| formula | space group | method | result |
|---|---|---|---|
| tetragonal FeCo2Ir | P4/mmm, No. 123 | r2SCAN | V_zz(Fe) -1.21 ×10²¹ V/m²; EFG asymmetry parameter η at the Fe site 0.00; V_zz(Co) -1.14 ×10²¹ V/m²; EFG asymmetry parameter η at the Co site 0.87; absolute value of eQV_zz/h at the cobalt nucleus 11.6 MHz; Co NQR frequency ν_NQR (highest line) 2.28 MHz |
| rhombohedral La6RuRh2Ir | R3, No. 146 | r2SCAN | V_zz(Ru) -5.74 ×10²¹ V/m²; EFG asymmetry parameter η at the Ru site 0.00; absolute value of eQV_zz/h at the ruthenium nucleus 63.9 MHz; Ru NQR frequency ν_NQR (highest line) 19.2 MHz |
| monoclinic KBr2Cl6 | C2/c, No. 15 | r2SCAN+rVV10 | V_zz(K) 0.52 ×10²¹ V/m²; EFG asymmetry parameter η at the K site 0.97; absolute value of eQV_zz/h at the potassium nucleus 0.761 MHz; K NQR frequency ν_NQR (highest line) 0.436 MHz; V_zz(Br) 105 ×10²¹ V/m²; EFG asymmetry parameter η at the Br site 0.19 |
| monoclinic ordered Hf0.5Zr1.5S3 | C2/m, No. 12 | r2SCAN | V_zz(Hf) 7.27 ×10²¹ V/m²; EFG asymmetry parameter η at the Hf site 0.71; absolute value of eQV_zz/h at the hafnium nucleus 593 MHz; Hf NQR frequency ν_NQR (highest line) 120 MHz |
| YMgPt4 | F-43m | r2SCAN | V_zz(Y) 0.00 ×10²¹ V/m²; V_zz(Mg) 0.00 ×10²¹ V/m² |
| orthorhombic ZnSn2O2(PO4)2 | Fdd2, No. 43 | r2SCAN | V_zz(Zn) -7.01 ×10²¹ V/m²; EFG asymmetry parameter η at the Zn site 0.49; absolute value of eQV_zz/h at the zinc nucleus 20.7 MHz; Zn NQR frequency ν_NQR (highest line) 5.95 MHz; V_zz(Sn) -19.4 ×10²¹ V/m²; EFG asymmetry parameter η at the Sn site 0.35 |
| orthorhombic FrMgFeF6 | Imma, No. 74 | r2SCAN+U | V_zz(Fr) 1.78 ×10²¹ V/m²; EFG asymmetry parameter η at the Fr site 0.04; V_zz(Mg) -1.39 ×10²¹ V/m²; EFG asymmetry parameter η at the Mg site 0.02; absolute value of eQV_zz/h at the magnesium nucleus 6.70 MHz; Mg NQR frequency ν_NQR (highest line) 2.01 MHz |
| Mg3MoO6 | R-3 | r2SCAN | V_zz(Mg) 1.38 ×10²¹ V/m²; EFG asymmetry parameter η at the Mg site 0.77; absolute value of eQV_zz/h at the magnesium nucleus 6.66 MHz; Mg NQR frequency ν_NQR (highest line) 1.83 MHz |
| tetragonal La2Ni2Pt5In | P4/mbm, No. 127 | r2SCAN | V_zz(Ni) -3.54 ×10²¹ V/m²; EFG asymmetry parameter η at the Ni site 0.89 |
| monoclinic Sr3Ga2S6 | C2/c, No. 15 | r2SCAN | V_zz(Ga) -5.29 ×10²¹ V/m²; EFG asymmetry parameter η at the Ga site 0.98; absolute value of eQV_zz/h at the gallium nucleus 21.9 MHz; Ga NQR frequency ν_NQR (highest line) 12.6 MHz |
| rhombohedral Cs2LaCu3F12 | R-3m, No. 166 | r2SCAN | V_zz(Cs) -0.24 ×10²¹ V/m²; EFG asymmetry parameter η at the Cs site 0.00; absolute value of eQV_zz/h at the cesium nucleus 0.020 MHz; Cs NQR frequency ν_NQR (highest line) 0.004 MHz; V_zz(La) 21.2 ×10²¹ V/m²; EFG asymmetry parameter η at the La site 0.00 |
| Y2CoC | Immm | r2SCAN+rVV10 | V_zz(Y) 5.82 ×10²¹ V/m²; EFG asymmetry parameter η at the Y site 0.55; V_zz(Co) -14.6 ×10²¹ V/m²; EFG asymmetry parameter η at the Co site 0.28; absolute value of eQV_zz/h at the cobalt nucleus 149 MHz; Co NQR frequency ν_NQR (highest line) 31.6 MHz |
| trigonal CsKCd2BiSb | P3m1, No. 156 | r2SCAN+rVV10 | V_zz(Sb) -22.1 ×10²¹ V/m²; EFG asymmetry parameter η at the Sb site 0.00; absolute value of eQV_zz/h at the antimony nucleus 291 MHz; Sb NQR frequency ν_NQR (highest line) 87.2 MHz |
| tetragonal Ru5Al4Ge | P4/mmm, No. 123 | r2SCAN | V_zz(Ge) -1.44 ×10²¹ V/m²; EFG asymmetry parameter η at the Ge site 0.00; absolute value of eQV_zz/h at the germanium nucleus 6.82 MHz; Ge NQR frequency ν_NQR (highest line) 1.14 MHz |
| trigonal La2Mg12Ga7 | P-3, No. 147 | r2SCAN | V_zz(La) -6.26 ×10²¹ V/m²; EFG asymmetry parameter η at the La site 0.00; absolute value of eQV_zz/h at the lanthanum nucleus 31.2 MHz; La NQR frequency ν_NQR (highest line) 6.68 MHz |
| CaFe2As2 | I4/mmm | r2SCAN | V_zz(As) -1.84 ×10²¹ V/m²; EFG asymmetry parameter η at the As site 0.20; absolute value of eQV_zz/h at the arsenic nucleus 13.8 MHz; As NQR frequency ν_NQR (highest line) 6.96 MHz |
| V2AlN | P63/mmc | r2SCAN | V_zz(V) -0.56 ×10²¹ V/m²; EFG asymmetry parameter η at the V site 0.59; absolute value of eQV_zz/h at the vanadium nucleus 0.709 MHz; V NQR frequency ν_NQR (highest line) 0.146 MHz; V_zz(Al) -3.65 ×10²¹ V/m²; EFG asymmetry parameter η at the Al site 0.08 |
| monoclinic Hf2TiNi2Pd2As4 | Pm, No. 6 | r2SCAN | V_zz(Ti) -1.50 ×10²¹ V/m²; EFG asymmetry parameter η at the Ti site 0.77; absolute value of eQV_zz/h at the titanium nucleus 8.95 MHz; Ti NQR frequency ν_NQR (highest line) 1.80 MHz |
| tetragonal ScRu2Ge2 | I4/mmm, No. 139 | r2SCAN | V_zz(Sc) -4.13 ×10²¹ V/m²; EFG asymmetry parameter η at the Sc site 0.00; absolute value of eQV_zz/h at the scandium nucleus 22.0 MHz; Sc NQR frequency ν_NQR (highest line) 4.71 MHz; V_zz(Ru) 5.50 ×10²¹ V/m²; EFG asymmetry parameter η at the Ru site 0.00 |
| orthorhombic V3Mo2Cr | Cmmm, No. 65 | r2SCAN | V_zz(Cr) -0.58 ×10²¹ V/m²; EFG asymmetry parameter η at the Cr site 0.17; absolute value of eQV_zz/h at the chromium nucleus 2.11 MHz; Cr NQR frequency ν_NQR (highest line) 1.06 MHz |
| monoclinic Mn2Al5 | C2/m, No. 12 | r2SCAN | V_zz(Mn) -1.03 ×10²¹ V/m²; EFG asymmetry parameter η at the Mn site 0.16; absolute value of eQV_zz/h at the manganese nucleus 8.21 MHz; Mn NQR frequency ν_NQR (highest line) 2.45 MHz |
| orthorhombic LaY2Al | Immm, No. 71 | r2SCAN | V_zz(La) -6.27 ×10²¹ V/m²; EFG asymmetry parameter η at the La site 0.25; absolute value of eQV_zz/h at the lanthanum nucleus 31.2 MHz; La NQR frequency ν_NQR (highest line) 6.65 MHz; V_zz(Y) 5.12 ×10²¹ V/m²; EFG asymmetry parameter η at the Y site 0.93 |
| FrNiI3 | P63/mmc | r2SCAN+U+rVV10 | V_zz(Fr) 8.44 ×10²¹ V/m²; EFG asymmetry parameter η at the Fr site 0.01; V_zz(Ni) 0.41 ×10²¹ V/m²; EFG asymmetry parameter η at the Ni site 0.11; absolute value of eQV_zz/h at the nickel nucleus 1.60 MHz; Ni NQR frequency ν_NQR (highest line) 0.800 MHz |
| tetragonal Ti4WBi2 | I4/mcm, No. 140 | r2SCAN | V_zz(Ti) 2.34 ×10²¹ V/m²; EFG asymmetry parameter η at the Ti site 0.55; absolute value of eQV_zz/h at the titanium nucleus 14.0 MHz; Ti NQR frequency ν_NQR (highest line) 2.90 MHz; V_zz(W) 1.44 ×10²¹ V/m²; EFG asymmetry parameter η at the W site 0.00 |